Computed values

RbKAu2F8 [I-4] by r2SCAN => closest Au–F contact distance 1.93 angstrom, closest K–F contact distance 2.68 angstrom, closest Rb–F contact distance 2.89 angstrom
Ra2CaPtO6 [Fm-3m] by r2SCAN => closest Pt–O contact distance 1.95 angstrom, closest Ca–O contact distance 2.28 angstrom, closest Ra–O contact distance 3.00 angstrom
SnP4O12 [C2/c] by r2SCAN => closest P–O contact distance 1.47 angstrom, closest Sn–O contact distance 2.10 angstrom
YAlTe2 [Pm] by r2SCAN+rVV10 => closest Al–Te contact distance 2.67 angstrom, closest Y–Al contact distance 3.11 angstrom
YPtGe [Imm2] by r2SCAN => closest Pt–Ge contact distance 2.54 angstrom, closest Y–Pt contact distance 2.94 angstrom, closest Y–Ge contact distance 2.99 angstrom
Pd3PtIn2Te6 [P-3m1] by r2SCAN+rVV10 => closest Pd–Te contact distance 2.66 angstrom, closest Pt–Te contact distance 2.71 angstrom, closest Pd–In contact distance 2.81 angstrom
Ba3Sr6Ca2 [C2/m] by r2SCAN => closest Sr–Ca contact distance 4.07 angstrom, Ba–Ba nearest-neighbor distance 4.09 angstrom, Sr–Sr nearest-neighbor distance 4.09 angstrom
Y2Mn3Sb3O14 [C2/m] by r2SCAN+U => closest Sb–O contact distance 1.92 angstrom, closest Mn–O contact distance 1.94 angstrom, closest Y–O contact distance 2.26 angstrom
ordered Cs0.5Na0.5C [Pbcm] by r2SCAN => C–C nearest-neighbor distance 1.26 angstrom, closest Na–C contact distance 2.58 angstrom, closest Cs–C contact distance 3.36 angstrom
Ti2IrAu [P4/mmm] by r2SCAN => closest Ti–Ir contact distance 2.69 angstrom, closest Ti–Au contact distance 2.88 angstrom
MnV2O4 [P1] by r2SCAN+U => closest V–O contact distance 1.91 angstrom, closest Mn–O contact distance 2.00 angstrom
Pd3Ge [Immm] by r2SCAN => closest Pd–Ge contact distance 2.45 angstrom
Zr5Co2Ir [I4/mcm] by r2SCAN => Co–Co nearest-neighbor distance 2.42 angstrom, closest Zr–Co contact distance 2.59 angstrom, closest Zr–Ir contact distance 2.83 angstrom
V2IrAl [F-43m] by r2SCAN => closest V–Al contact distance 2.62 angstrom, closest V–Ir contact distance 2.62 angstrom, V–V nearest-neighbor distance 2.62 angstrom
BaNi2In [Cmcm] by r2SCAN => Ni–Ni nearest-neighbor distance 2.28 angstrom, closest Ni–In contact distance 2.70 angstrom, closest Ba–Ni contact distance 3.10 angstrom
RbK5O3 [C2/m] by r2SCAN+rVV10 => closest K–O contact distance 2.61 angstrom, closest Rb–O contact distance 2.71 angstrom
LaZrNi8B2 [P6/mmm] by r2SCAN => closest Ni–B contact distance 2.00 angstrom, Ni–Ni nearest-neighbor distance 2.46 angstrom, closest La–Ni contact distance 2.84 angstrom, closest Zr–Ni contact distance 2.84 angstrom
LiYNi2Ge2 [P-3m1] by r2SCAN => closest Ni–Ge contact distance 2.37 angstrom, closest Li–Ni contact distance 2.53 angstrom, closest Y–Ge contact distance 2.99 angstrom
KMnHP3O10 [C2/c] by r2SCAN+U => closest H–O contact distance 1.20 angstrom, closest P–O contact distance 1.49 angstrom, closest Mn–O contact distance 1.92 angstrom, closest K–O contact distance 2.86 angstrom
MgTiPd2Ga2 [P-3m1] by r2SCAN => closest Pd–Ga contact distance 2.51 angstrom, closest Ti–Ga contact distance 2.84 angstrom, closest Mg–Ti contact distance 2.93 angstrom
Pd9Cu2Sb [P4/mmm] by r2SCAN => closest Pd–Cu contact distance 2.68 angstrom, Pd–Pd nearest-neighbor distance 2.69 angstrom, closest Pd–Sb contact distance 2.80 angstrom
Sr2CuO2Cl [R-3m] by r2SCAN => closest Cu–O contact distance 1.79 angstrom, closest Sr–O contact distance 2.41 angstrom, closest Sr–Cl contact distance 3.14 angstrom
Ag7S2F2 [C2/m] by r2SCAN => closest Ag–F contact distance 2.31 angstrom, closest Ag–S contact distance 2.36 angstrom
Co3Pt [P4/mmm] by r2SCAN => Co–Co nearest-neighbor distance 2.45 angstrom, Pt–Pt nearest-neighbor distance 2.64 angstrom
Sr3PdIn3Sn2 [P-62m] by r2SCAN => closest Pd–In contact distance 2.99 angstrom, closest In–Sn contact distance 3.08 angstrom, closest Sr–Pd contact distance 3.16 angstrom
Ni5Pt6Sb [Immm] by r2SCAN => closest Ni–Pt contact distance 2.58 angstrom, closest Pt–Sb contact distance 2.71 angstrom
Fr2AsBr5 [I4mm] by r2SCAN+rVV10 => closest As–Br contact distance 2.37 angstrom, closest Fr–Br contact distance 3.77 angstrom
HfTiCAs [P6_3mc] by r2SCAN => closest Ti–C contact distance 2.24 angstrom, closest Hf–C contact distance 2.29 angstrom, closest Ti–As contact distance 2.59 angstrom
MnAgAu4Al2 [R-3m] by r2SCAN => closest Mn–Au contact distance 2.67 angstrom, closest Au–Al contact distance 2.71 angstrom, closest Ag–Au contact distance 2.81 angstrom
Ba3GeCl2 [C2/c] by r2SCAN+rVV10 => closest Ba–Ge contact distance 3.22 angstrom, closest Ba–Cl contact distance 3.28 angstrom
Au8Sb [I4/mmm] by r2SCAN => Au–Au nearest-neighbor distance 2.89 angstrom, closest Au–Sb contact distance 2.99 angstrom
Ba2InSbAs [P21/m] by r2SCAN+rVV10 => closest In–As contact distance 2.60 angstrom, closest In–Sb contact distance 2.96 angstrom, closest Ba–As contact distance 3.21 angstrom